Computed values

| Crystal | Space group | Method | ε_1 at 633 nm | Imaginary part of the relative permittivity at 633 nm |
|---|---|---|---|---|
| Y4PdIn12 | Im-3m | r²SCAN | -12 | 31 |
| ScAu2 | #139 | r²SCAN | 13 | 20 |
| Sc3ZrC2Se2 | #156 | r²SCAN | 16 | 11 |
| AgZn | Cm | r²SCAN | -16 | 15 |
| CoNiCu | #156 | r²SCAN | -15 | 24 |
| Pd5Au6Zn | #71 | r²SCAN | -6.9 | 17 |
| LaPd6Sn4 | #187 | r²SCAN | -0.76 | 18 |
| Y2NiSi3 | P6/mmm | r²SCAN | 1.1 | 20 |
| HfPdAg | I4mm | r²SCAN | 11 | 13 |
| CaPtZn | #62 | r²SCAN | -0.27 | 19 |
| YPt3B | #99 | r²SCAN | -0.66 | 37 |
| Sc4Ge2O | #139 | r²SCAN | 7.9 | 14 |
| LaPtGa2 | #63 | r²SCAN | -1.0 | 12 |
| AgIn4Sn | #70 | r²SCAN | -36 | 18 |
| manganese disulphide (MnS2) | #227 | r²SCAN | 5.2 | 18 |
| Ti2V5Mo4 | #12 | r²SCAN | -3.5 | 28 |
| ZrPd7As2 | #139 | r²SCAN | 1.5 | 30 |
| Y8CN3S3 | R-3m | r²SCAN | 1.6 | 4.5 |
| EuNbO3 | #74 | r²SCAN | -1.8 | 2.9 |
| Zr2Ti2Co | C2/m | r²SCAN | -2.1 | 25 |
| ZrCoAl | #189 | r²SCAN | 7.2 | 33 |
| SrAuSn3 | #65 | r²SCAN | -3.7 | 20 |
| MgFe6Ge6 | #191 | r²SCAN | 3.5 | 22 |
| La2Ni4AgGe3 | #115 | r²SCAN | -2.1 | 19 |
| CuAsTeO6 | #163 | r2SCAN+U | 4.9 | 1.9 |
| Ni2CuZn4 | I4/mmm | r²SCAN | -4.6 | 15 |
| Zr3Co2Au3 | #189 | r²SCAN | -1.6 | 22 |
| Mg2Ir3PdSi4 | #115 | r²SCAN | -6.0 | 22 |
| CaCu2AgAs2 | #164 | r²SCAN | 6.4 | 8.2 |
| EuCuOSe | P4/nmm | r²SCAN | 5.9 | 1.4 |
| Mg2InSi | #11 | r²SCAN | 4.3 | 33 |
| Ta2Cr3Si | #194 | r²SCAN | 3.2 | 33 |